DFT results

[r2SCAN+rVV10 and r2SCAN] tetragonal AuCsO (space group I4/mmm): band center of the strongest IR absorption = 535 cm⁻¹, maximum IR mode intensity = 415 km/mol, total infrared intensity = 620 km/mol, highest longitudinal-optic (LO) polar mode frequency = 568 cm⁻¹